Calculated properties

We ran MS-PBEl on Cs2Cd2SnTe4 (No. 12) (remark: doubtful) and found that its electron effective mass m* is 0.33 mₑ.
When MoIrSi (No. 62) is calculated with r²SCAN, the Fermi-level DOS projected onto Mo 4d orbitals (per eV per Mo atom) is 0.52, the Fermi-level DOS projected onto Ir 5d orbitals (per eV per Ir atom) is 0.19 and the Fermi-level DOS projected onto Si 3p orbitals (per eV per Si atom) is 0.045.
When AgAsSeO6 (No. 149) is calculated with r2SCAN+SOC (remark: The undoped crystal's own electrons and holes change the coefficient by 10 μV/K or more up to 10¹⁸ per cm³ at 600 K and up to 10¹⁹ at 900 K, and the second set's often at heavier doping and lower temperature too. Those values, of which some even have their sign reversed, hang on the gap, and on giving electrons and holes the same relaxation time. r2SCAN usually makes a gap too narrow. HSE06 gives these bands a gap of 1.97 eV), the undoped electrical conductivity over relaxation time at 600 K is 0.013 ×10¹⁸ per Ω m s and the undoped electrical conductivity over relaxation time at 900 K is 0.22 ×10¹⁸ per Ω m s.
We ran r²SCAN on Ta4Ru2N (No. 227) and found that its reflectance at a wavelength of 450 nm is 49 %, its reflectance at a wavelength of 550 nm is 53 %, its reflectance at a wavelength of 633 nm is 56 % and its reflectance at a wavelength of 650 nm is 57 %.
When ErYO2Se (P3m1) is calculated with HSE (remark: 4f levels left out), the calculated band gap is 3.17 eV.
We ran r2SCAN+rVV10 on Sr3Cd2Sb2F4 (I4/mmm) and found that its net magnetization is 0.00 μB/atom.
When Mg12In3Al (P4/mmm) is calculated with r²SCAN, the imaginary part of the interband dielectric function at 3 eV is 5.9 and the imaginary part of the interband dielectric function at 5 eV is 0.99.
We ran r2SCAN+rVV10 on Rb3BiNp2Se6 (No. 12) and found that its net magnetization is 0.67 μB/atom.